Computed values

[r2SCAN+D3(BJ)] F (space group R-3m), at 4.5 GPa: lowest zone-center optical phonon frequency (negative if imaginary) = -36.58 cm^-1
[HSE06] CdIn₄P₄Se (space group R3m), under +3.6% shear between [11̄00] and [112̄0]: lowest zone-center optical phonon frequency (negative if imaginary) = 34.07 cm^-1
[rVV10] seleninyl fluoride (space group P2₁/m): lowest zone-center optical phonon frequency (negative if imaginary) = 58.23 cm^-1
[r²SCAN] HfTiO4 (space group P2/c): lowest zone-center optical phonon frequency (negative if imaginary) = 108.5 cm^-1, lattice thermal conductivity (κxx + κyy + κzz)/3 at 300 K = 7.200 W/(m·K), κl,avg (300 K, no isotope scattering) = 7.217 W/(m·K)
[PET-OMAD-S (machine-learned potential)] Zr4RhGe (space group I422): lowest zone-center optical phonon frequency (negative if imaginary) = 92.27 cm^-1
[PET-OMat-S (machine-learned potential)] TiTa₂Ir (space group P4₂/mmc): lowest zone-center optical phonon frequency (negative if imaginary) = 87.99 cm^-1
[MACE-MPA-0 (machine-learned potential)] Cd2Zn3S2Te3 (space group R3m), at 1 GPa: lowest zone-center optical phonon frequency (negative if imaginary) = 22.20 cm^-1
[PET-OMAD-S (machine-learned potential)] SrCaAgP (space group F4̄3m): lowest zone-center optical phonon frequency (negative if imaginary) = 89.15 cm^-1
[r²SCAN] NaLi2BiBr6 (space group R-3), +1.5% biaxial strain in the (0001) plane: lowest zone-center optical phonon frequency (negative if imaginary) = 41.79 cm^-1, ⟨ε∞⟩ = 3.500, isotropically averaged refractive index n(λ → ∞) = 1.871, refractive index difference ne − no = -0.171
[GGA-PBEsol] TiAl3-type VPd₃, under +3% shear between [100] and [001]: lowest zone-center optical phonon frequency (negative if imaginary) = 145.5 cm^-1
[GGA-PBEsol] Ga4CN2O (space group I-42m): lowest zone-center optical phonon frequency (negative if imaginary) = 164.2 cm^-1, ⟨ε∞⟩ = 6.372, isotropically averaged refractive index n(λ → ∞) = 2.524, refractive index difference ne − no = -0.004
[GGA-PBEsol] HgAlSI (space group P3m1) (remark: doubtful: it relaxed to a cell whose proportions differ from the given one's by over 8%): lowest zone-center optical phonon frequency (negative if imaginary) = 18.19 cm^-1, ⟨ε∞⟩ = 6.051, isotropically averaged refractive index n(λ → ∞) = 2.460